With r2SCAN+rVV10, we obtain for indium bismuthide [Immm] a unscreened plasma energy of free electrons of 7.93 eV, a least unscreened plasma energy over polarisations of 7.68 eV, a lowest plasmon of 12.38 eV, a plasmonic quality −ε1/ε2 at 633 nm of 0.75, a sunlight absorbed by an opaque piece of 22 % and a daylight through a 10 nm film of 11 %.